formula, space group, functional, heat capacity at constant volume (50 K) [J/(mol K)], heat capacity at constant volume (100 K) [J/(mol K)], heat capacity at constant volume (200 K) [J/(mol K)], heat capacity at constant volume (298 K) [J/(mol K)], heat capacity at constant volume (600 K) [J/(mol K)], heat capacity at constant volume (1000 K) [J/(mol K)], experimental value
orthorhombic Ir2S3, "Pbcn, orthorhombic", r2SCAN, 17.0, 47.0, 88.5, 105.5, 119.5, 123.0, heat capacity 26.122 cal/(mol K) (298 K)
orthorhombic BaGeO4Sr, "P2_12_12_1, orthorhombic", r2SCAN, 38.5, 81.2, 121.8, 142.1, 163.8, 170.1, -
triclinic BiO5PPb, "P-1, triclinic", r2SCAN, 47.2, 83.2, 124.0, 148.0, 180.0, 192.0, -
orthorhombic Ge2Pt, "Pnnm, orthorhombic", r2SCAN, 24.3, 50.7, 67.2, 71.1, 73.8, 74.4, -
rhombohedral PrTe2Tl, "R-3m, rhombohedral", r²SCAN+rVV10, 64.8, 88.0, 96.4, 98.4, 99.6, 99.6, -
monoclinic O3SSr, "P2_1/m, monoclinic", r2SCAN, 20.0, 49.5, 76.0, 91.0, 112.0, 119.5, -
cubic Ba2FeO6Sb, "Fm-3m, cubic", r²SCAN+U, 34, 95, 171, 205, 236, 244, -
triclinic CdCON2H4Cl2, "P-1, triclinic", r²SCAN+rVV10, 48, 90, 131, 155, 199, 227, -
K2BaCr2O8, R-3m, r2SCAN, 77, 146, 212, 247, 295, 312, -
NiGaS2, I212121, r2SCAN, 22.8, 49.2, 78.8, 89.2, 96.8, 98.8, -
triple perovskite Ba3CoO9Ta2, -, r²SCAN+U, 64, 154, 258, 306, 352, 366, -
orthorhombic Bi2CaO9Ta2, "Cmc2_1, orthorhombic", r2SCAN, 57, 132, 230, 277, 326, 340, -